We ran DFT (r2SCAN) on Sc2TiInN [P4/mmm] and found that its interband contribution to ε2 at 0.5 eV is 24, its interband contribution to ε2 at 0.75 eV is 18, its interband contribution to ε2 at 1 eV is 15, its interband contribution to ε2 at 1.25 eV is 15, its interband contribution to ε2 at 1.5 eV is 14 and its interband contribution to ε2 at 2 eV is 19. When HfTcSn [I4/mmm] is calculated with DFT (r2SCAN), the small-sphere absorption in water over the 400–700 nm range is 9.1 μm²/μm³ and the small-sphere absorption in water over the 700–1350 nm range is 2.8 μm²/μm³. When Sc2O2Se [P-3m1] is calculated with DFT (r2SCAN), the average electron effective mass is 0.80 m₀. We ran r²SCAN+SOC on electrons in Ca3N2 [R-3c] and found that its (S²σ/τ)_max at room temperature is 2.3 ×10¹⁰ W/(m K² s), its (S²σ/τ)_max at T = 600 K is 6.2 ×10¹⁰ W/(m K² s) and its (S²σ/τ)_max at T = 900 K is 11 ×10¹⁰ W/(m K² s). When SnO(SO4) [C2/c] is calculated with DFT (r2SCAN), the hydrostatic bulk modulus is 64.7 GPa. We ran B3LYP on GaPO4 [C222_1] and found that its formation enthalpy is -2.29 eV per atom. Experiment gives GaPO4 (trigonal, P3121) a formation enthalpy of -1413 kJ/mol. When VCrRuAl [F-43m] is calculated with DFT (r2SCAN), the magnetization M is 0.50 μB/atom. We ran DFT (r2SCAN) on Ca2Pt4Sn3Bi [P-4m2] and found that its small-sphere absorption in water over the 400–700 nm range is 28 μm²/μm³ and its small-sphere absorption in water over the 700–1350 nm range is 5.0 μm²/μm³. We ran r²SCAN+rVV10 on YMo6Te8 [R-3] and found that its occupied Te 5p band centre relative to EF is -3.30 eV. We ran r²SCAN+rVV10 on BaAg2SnSe2S2 [C2] and found that its nearest-neighbour bond length d(Sn–S) is 2.41 Å, its nearest-neighbour bond length d(Ag–S) is 2.47 Å, its nearest-neighbour bond length d(Sn–Se) is 2.53 Å and its nearest-neighbour bond length d(Ba–S) is 3.31 Å. When ScIn3 on top of GaP(110) is calculated with DFT (r2SCAN), the interfacial energy σ is 0.48 J/m^2. When Sc2InAlN4 [R-3m] is calculated with DFT-PBEsol, the cell parameter a is 3.142 Å, the c lattice constant is 30.33 Å, the ρ_calc is 5.528 g/cm³, the avg. NN distance rNN is 2.187 Å, the minimum distance from Al to its nearest neighbors is 2.134 Å and the longest Al–X distance (X = first-shell neighbor) is 2.134 Å. When BaSr3Cd4In4 [Pm] is calculated with DFT-PBEsol, the min. optical phonon freq. at Γ (imag. as negative) is 47.01 cm⁻¹. When the (001) surface of Mn5Si [Cmmm] (Mn2Si termination above 3 Mn) is calculated with DFT (r2SCAN), the vacuum work function is 4.19 eV. When Ti2Sn [P63/mmc] is calculated with BEEF-vdW (remark: doubtful: it includes the strain energy of another functional's geometry), the formation enthalpy is -0.29 eV per atom. When Sr2IrCuC [P4/mmm] is calculated with DFT (r2SCAN), the EFG Vzz (Sr) is -13.6 ×10²¹ V/m², the asymmetry parameter of the electric field gradient at Sr is 0.21, the absolute value of eQV_zz/h at the strontium nucleus is 100 MHz, the frequency of the uppermost Sr NQR line is 16.7 MHz, the EFG Vzz (C) is -5.77 ×10²¹ V/m² and the asymmetry parameter of the electric field gradient at C is 0.00. When Zn2In2Se5 [P3m1] is calculated with r²SCAN+U+rVV10, the E_exf is 47.1 meV Å⁻² and the exfoliation energy E_exf (dispersion term omitted) is 29.0 meV Å⁻². We ran DFT-PBEsol on AgSbF6 [Fm-3m] and found that its average electron effective mass is 0.57 m₀. When W3MoSe2S6 [P3m1] is calculated with r²SCAN+SOC, the valence-band spin splitting Δv is 420 meV and the conduction-electron spin splitting is 3 meV. When K2YP2S7 [C2] is calculated with r²SCAN+rVV10, the mean Bader atomic volume of potassium is 21.6 Å³, the mean Bader atomic volume of yttrium is 14.8 Å³, the mean Bader atomic volume of phosphorus is 10.2 Å³ and the mean Bader atomic volume of sulfur is 31.3 Å³. When PdIn2SiSe6 [P3_1] is calculated with r²SCAN+rVV10, the atomic volume is 26.7 Å^3/atom. When InAl3(BO3)4 [R32] is calculated with DFT (r2SCAN), the frequency of the highest phonon mode is 1465 cm⁻¹, the zone-center wavenumber νLO of the highest longitudinal mode is 1453 cm⁻¹, the mean vibrational frequency is 589 cm⁻¹, the Debye temperature from the mean phonon frequency is 1130 K, the maximum phonon gap is 213 cm⁻¹ and the zero-point energy is 109.5 meV atom⁻¹. When Ni4Pt2Ge [P1] is calculated with DFT (r2SCAN), the atomic volume is 12.5 Å^3/atom. We ran PET-OMAD-S (machine-learned potential) on Zn3Mg3Se5Te [P3m1] and found that its bulk elastic modulus is 50 GPa.